DFT results

Compound, Space group, Method, Debye temperature [K], measured
chalcopyrite ZnSnAs2, I-42d, DFT-HSE06, 287, "Debye temperature = 271 K (from data near 4 K, thermal conductivity)"